Computed values

According to DFT (PBEsol), rhombohedral Sc3AlTe6 (scandium aluminum telluride) in R-3 has a unit cell volume (hexagonal axes, 30 atoms) of 825.9 Å³.

At the r2SCAN+D4 level, β-MgMoO4 in C2/m shows a unit cell volume (48 atoms) of 636.5 Å³.

At the DFT (PBEsol) level, monoclinic Ge5C in P21 shows a cell volume V of 203.7 Å³, a number of formula units Z of 2 and a volume per atom of 16.98 Å³.

At the DFT (PBEsol) level, VSi2 in I4/mmm shows a conventional cell volume of 75.00 Å³, a number of atoms in the cell of 6 and a volume per atom of 12.50 Å³.

At the DFT (PBE) level, MgZn4O5 in R3m shows a volume of the unit cell (hexagonal axes) of 370.5 Å³ and a number of formula units Z of 3.

At the PET-MAD-S 1.6+D3(BJ) (machine-learned potential) level, monoclinic MgHg2Zn3O6 (magnesium mercury zinc oxide) in C2 shows a cell volume V of 320.4 Å³, a number of atoms in the cell of 24 and a volume per atom of 13.35 Å³.

According to r2SCAN meta-GGA, tetragonal Ni3Zn2Si (nickel zinc silicide) in P4/mmm has a volume of the unit cell of 68.16 Å³, a number of formula units Z of 1 and a volume per atom of 11.36 Å³.

At the r2SCAN meta-GGA level, monoclinic intermetallic KPd2Pb2 in C2/m shows a unit cell volume of 267.0 Å³ and a number of formula units Z of 2.